{"formula": "Na2ThTeO6", "sg": "R-3", "xc": "r²SCAN", "valence-band separation Ev1 − Ev2 [eV]": 0.11}
{"formula": "PuHBr2", "sg": "R3m", "xc": "r2SCAN+rVV10", "average volume per atom [A^3/atom]": 23}
{"formula": "copper monoxide", "sg": "P4_2/mmc", "xc": "r²SCAN", "αV/3 at 200 K [10⁻⁶/K]": 3.8, "αV/3 at 300 K [10⁻⁶/K]": 5.5, "αV/3 at 400 K [10⁻⁶/K]": 6.4, "αV/3 at 500 K [10⁻⁶/K]": 6.8, "αV/3 at 700 K [10⁻⁶/K]": 7.3, "αV/3 at 1000 K [10⁻⁶/K]": 7.5, "observed": "CuO (C2/c): linear thermal expansion coefficient 9.3 10⁻⁶/K (mean)"}
{"formula": "C6H8CuIN2", "sg": "P2_1/c", "xc": "r2SCAN+rVV10", "magnitude of e²qQ/h at the I site [MHz]": 440, "highest zero-field quadrupole resonance frequency of the I nuclei [MHz]": 128}
{"formula": "Sc4ZnC2Bi", "sg": "P-6m2", "xc": "r²SCAN", "average Sc Bader charge [e]": 1.63, "average Zn Bader charge [e]": -1.04, "average C Bader charge [e]": -2.27, "average Bi Bader charge [e]": -0.92}
{"formula": "Ba2Ag3SnSb4", "sg": "P-4m2", "xc": "r2SCAN+rVV10", "mean imaginary dielectric constant ε₂ due to interband transitions at wavelengths of 800 to 2500 nm": 10}
{"formula": "KPtSn3", "sg": "I4mm", "xc": "r²SCAN", "perceptual lightness L*": 76, "a* coordinate in CIELAB color space": 7, "color parameter b*": 0.00, "colour coordinate C* (CIELAB)": 7}
{"formula": "La3VO5(OH)3", "sg": "P2_1/m", "xc": "r2SCAN+U", "La RMS displacement per axis at 298 K [Å]": 0.075, "V RMS displacement per axis at 298 K [Å]": 0.072, "O RMS displacement per axis at 298 K [Å]": 0.102, "H RMS displacement per axis at 298 K [Å]": 0.195}
{"formula": "GaPSe4", "sg": "I-4", "xc": "r²SCAN", "formation enthalpy [eV/atom]": -0.4}
{"formula": "wurtzite zinc monoxide", "case": "sulfur–sulfur complex (S_O–S_O)", "xc": "HSE", "binding energy of the complex for Fermi level in the middle of the gap (> 0 is attractive) [eV]": -0.07, "binding energy of the complex for Fermi level at the conduction band minimum (> 0 is attractive) [eV]": -0.07, "binding energy of the complex for neutral pair from neutral constituents (> 0 is attractive) [eV]": -0.07}
{"formula": "Zn4CuGaAs", "sg": "P4/mmm", "xc": "r2SCAN+SOC", "density of states within about 0.2 eV of the Fermi energy [states/eV per atom]": 0.331}
{"formula": "Zn2Mn2Nb2O9", "sg": "P-3c1", "case": "for T = 300 K", "xc": "r2SCAN+U", "percentage ratio of third-order to harmonic forces under classical thermal sampling": 17, "percentage contribution of four-phonon processes to the scattering of heat-carrying phonons": 22, "100 × κC/(κP + κC)": 37}
{"formula": "WSi", "sg": "P4/nmm", "case": "+1% [100] uniaxial strain", "xc": "r²SCAN", "density of states within about 0.2 eV of the Fermi energy [states/eV per atom]": 0.237, "⟨vF⟩ [10⁵ m/s]": 4.877, "strain energy [meV/atom]": 1.293, "uniaxial normal stress (compression negative) [GPa]": 2.839}
{"formula": "Cu2GeSe3", "sg": "Cc", "case": "(010) surface, ending in Cu2Se2 over CuGeSe2 and, on the other side, ending in CuGeSe2 over CuGeSe2", "xc": "r²SCAN", "mean surface energy γ [J m-2]": 0.43, "tensile surface stress averaged over both faces and all in-plane directions [N/m]": 0.8}
{"formula": "diamond cubic elemental silicon", "sg": "Fd-3m", "case": "hydrogen–boron complex (H_i–B_Si)", "xc": "r²SCAN", "binding energy of the complex for (B_Si-H_i)⁰ formed from B_Si⁻ + H_i⁺ (> 0 is attractive) [eV]": 0.87}
{"formula": "Ba2AuP", "sg": "Cmcm", "xc": "r2SCAN+rVV10", "average volume per atom [A^3/atom]": 35}
{"formula": "Zr2TiNi", "sg": "P4/mmm", "xc": "PET-OMat-S (machine-learned potential)", "elastic tensor component C44 [GPa]": 53.33, "νH": 0.352, "polycrystalline P-wave velocity [km/s]": 4.934, "S-wave velocity of the polycrystalline material [km/s]": 2.357, "Debye characteristic temperature from elastic data [K]": 300.2}
{"formula": "Hf3ZrN", "sg": "Pm-3m", "xc": "r2SCAN+SOC", "density of states within about 0.4 eV of the Fermi energy [states/eV per atom]": 0.792}
{"formula": "Zr3Au4Sn4", "sg": "I-42m", "xc": "r²SCAN", "K0 [GPa]": 102}
{"formula": "Ca5Ag2Ga", "sg": "I4/mcm", "case": "(001) surface plane, terminated by half a plane of Ga, with 2 Ca beneath", "xc": "r²SCAN", "average surface stress (fxx + fyy)/2 (positive in tension) [N/m]": -0.2}
{"formula": "tetragonal CsAuBr3 perovskite", "sg": "I4/mmm", "xc": "r2SCAN+D3", "formation enthalpy [eV/atom]": -1.0}
{"formula": "BaZnIn2Sn", "sg": "Imm2", "xc": "r²SCAN", "intraband plasma frequency [eV]": 3.76, "vF,rms [×10⁵ m/s]": 7.58, "product of electrical resistivity ρ and carrier mean free path λ [×10⁻¹⁶ Ω m²]": 28.6, "minimum plasma frequency [eV]": 2.34, "largest principal plasma frequency [eV]": 4.54, "ρλ along the most favorable axis [×10⁻¹⁶ Ω m²]": 20.5}
{"formula": "largely disordered Al3Ni/a-Al2O3 interface", "xc": "r²SCAN", "remark": "a learned potential made the glass; this method failed its lab check", "effective work function (EWF) [eV]": 3.655}
{"formula": "SrCa3Zn", "sg": "Cm", "xc": "r²SCAN", "zinc 3d occupation number per atom": 10, "zinc 3d band centre (filled states only, Fermi level at zero) [eV]": -7.22}